a switching path (energies and Berry phases in r2SCAN+rVV10) run on H2O (Pca21) finished: intrinsic coercive electric field Ec = 55.0 MV/cm
AM05+U run on MnSe (R-3m) finished: maximum site-projected spin moment = 4.466 μB
PBEsol, fully quasi-harmonic run on MoCrC2 (P-6m2) finished: fully quasi-harmonic average linear thermal expansivity at 300 K using the PBEsol functional = 4.3 10⁻⁶/K
PBEsol0 run on SnSi3 (Pmn21), neutral Sn vacancy, 32-atom cell (remark: doubtful) finished: net μ_spin per cell = 0.250 μB, maximum site-projected spin moment = 0.196 μB
DFT-HSE06 run on Li₄BH₄Cl₃ (P6₃cm, No. 185) finished: computed band-gap energy = 7.5 eV
DFT-PBEsol run on NbWC₂ (Pmm2, No. 25) finished: computed band-gap energy = 0.0 eV
DFT-r2SCAN run on TaHgCsTe₄ (I4̄, No. 82) finished: high-frequency dielectric constant = 6.35, frequency of the lowest-lying optical mode = 23 cm⁻¹, maximum zone-center phonon frequency with LO-TO splitting = 220 cm⁻¹, cesium vibration frequency with the remaining atoms frozen = 38 cm⁻¹
rev-vdW-DF2 run on rhombohedral graphite (C) (R-3m), sheet, 1 layer finished: energy of cleavage = 0.4 J/m²
DFT-PBEsol run on Al₄GaInAs₆ (C222, No. 21) (remark: doubtful) finished: mean electronic dielectric constant ε∞ = 10.95, isotropically averaged refractive index n(λ → ∞) = 3.308
DFT-PBEsol run on ZrSrSe₂ (P4/mmm, No. 123) finished: total magnetic moment per atom = 0.0 μB/atom
DFT-r2SCAN run on TlCd₄P₃ (P4/mmm, No. 123) finished: cell volume per atom = 24 A^3/atom
r2SCAN+rVV10 run on TlPSe2S (Immm) finished: D_calc = 5.38 g/cm³, E_compound − E_competing phases = 7 meV atom⁻¹, E_coh = 3.18 eV per atom
DFT-r2SCAN run on NiLi₇N₂ (R3̄m, No. 166) finished: maximum local moment m_max = 0.84 μB, magnetization = 0.09 T, spin polarization ratio at the Fermi energy (absolute value) = 42 %, FM stabilisation energy against the most favourable competing order = 1 meV per magnetic atom
r2SCAN+rVV10 run on LaThN2Br (I4mm) finished: ΔHf = -2.0 eV per atom
r2SCAN+rVV10 run on PdRb₂Se₂ (Immm, No. 71) finished: D_calc = 5.02 g/cm³, E_compound − E_competing phases = -53 meV atom⁻¹, E_coh = 3.35 eV per atom
r2SCAN+rVV10 run on Tl₂IBr (P4/mmm, No. 123) finished: D_calc = 6.51 g/cm³, E_coh = 2.70 eV per atom
rev-vdW-DF2 run on SbSiSe₃ (R3̄, No. 148) finished: D_calc = 4.86 g/cm³, E_compound − E_competing phases = -4 meV atom⁻¹
DFT-PBEsol run on WBeO₄ (F4̄3m, No. 216) finished: D_calc = 3.57 g/cm³
DFT-r2SCAN run on BaAu2Pb2 (I4/mmm), no spin finished: cell volume per atom = 29 A^3/atom
DFT-PBE run on Co₂RuNb (P4/mmm, No. 123) finished: average DOS within approximately ±0.2 eV of the Fermi level = 1.066 states/eV per atom, avg. Fermi velocity vF = 3.220 10⁵ m/s
DFT-r2SCAN run on K3Cu3AlF12 (R-3m) finished: D_calc = 3.81 g/cm³, E_compound − E_competing phases = 35 meV atom⁻¹, E_coh = 4.16 eV per atom
DFT-r2SCAN run on NbAsSe₂ (R3̄m, No. 166) finished: cell volume per atom = 24 A^3/atom
r2SCAN+rVV10 run on Au₄Ag₃Pd₂ (C2/m, No. 12) finished: cell volume per atom = 17 A^3/atom
DFT-PBEsol run on BaF₂ (Fm3̄m, No. 225), using the PbF₂ cell parameters finished: mean nearest-neighbour distance = 2.552 Å, Ba-site bond length averaged over the 8 nearest neighbours = 2.552 Å